Simulation summary

Formula & Space group & Method & Result \\
\hline
PbZrO3 & Amm2 & PET-OMat-S (machine-learned potential) & unit cell volume 149.9 Å³; number of formula units Z 2 \\
Ba₄Pd₃P₅ & No. 146 & DFT (r2SCAN) & unit cell volume (hexagonal axes) 854.6 Å³; number of atoms in the cell 36 \\
Mg₄GaBi & No. 166 & DFT (PBEsol) & unit cell volume (hexagonal axes, Z = 3) 445.5 Å³ \\
La₅PSe₄ & No. 139 & r2SCAN+rVV10 & unit cell volume 559.6 Å³; number of formula units Z 2 \\
α-MnTe & - & DFT (PBEsol) & unit cell volume 86.04 Å³; number of formula units Z 2 \\
BaTeSe₂ & No. 99 & LAK & unit cell volume 132.8 Å³; number of formula units Z 1 \\
Fe₃Co₂Mn & No. 164 & DFT (PBEsol) & unit cell volume 65.55 Å³; number of atoms in the cell 6 \\
KCr₅S₈ & No. 12 & DFT (r2SCAN) & unit cell volume (28 atoms) 519.4 Å³ \\
HgGaAlTe₃Se & No. 1 & DFT (PBEsol) & unit cell volume (Z = 1) 209.5 Å³; volume per atom 29.93 Å³ \\
Sr₂Ni₃ & No. 164 & AM05 & unit cell volume 121.8 Å³; number of formula units Z 1 \\
Co2Si & P-62m & PET-OMat-S (machine-learned potential) & unit cell volume 100.9 Å³; number of atoms in the cell 9 \\
WFe₂Be & No. 225 & DFT (r2SCAN) & unit cell volume 187.5 Å³; number of formula units Z 4 \\
Ni₂Mo & No. 194 & DFT (PBEsol) & unit cell volume (12 atoms) 141.7 Å³; volume per atom 11.81 Å³ \\
Al₃NPAs & No. 156 & DFT (LDA) & unit cell volume 102.8 Å³; number of formula units Z 1; volume per atom 17.13 Å³ \\
ordered Ba₀.₇₅Sr₀.₂₅Te & No. 65 & r2SCAN+rVV10 & unit cell volume 666.2 Å³; number of atoms in the cell 16 \\
MnB4 & P21/c & r2SCAN+D3 & unit cell volume (20 atoms) 142.6 Å³ \\
C₁₂H₃₂Se₂Si₄ & No. 2 & r2SCAN+rVV10 & unit cell volume 502.0 Å³; number of formula units Z 1 \\
Sc₅CN₄ & No. 87 & DFT (r2SCAN) & unit cell volume (20 atoms) 233.0 Å³; volume per atom 11.65 Å³ \\
Y₂BiO₂ & No. 139 & DFT (r2SCAN) & unit cell volume 201.7 Å³; number of atoms in the cell 10 \\
Rb₂AgCeCl₆ & No. 225 & r2SCAN+rVV10 & unit cell volume (40 atoms) 1250 Å³ \\
AuGe₄Te₅ & No. 139 & r2SCAN+rVV10 & unit cell volume 506.2 Å³; number of atoms in the cell 20 \\
AgCu3Al8 & C222 & MACE-MPA-0 (machine-learned potential) & unit cell volume 376.2 Å³; number of atoms in the cell 24 \\
PdCoB & No. 69 & PET-OMat-S (machine-learned potential) & unit cell volume (24 atoms) 251.2 Å³ \\
In₄SOTe₄ & No. 44 & MACE-MPA-0+D3(BJ) (machine-learned potential) & unit cell volume (Z = 2) 768.6 Å³; volume per atom 38.43 Å³ \\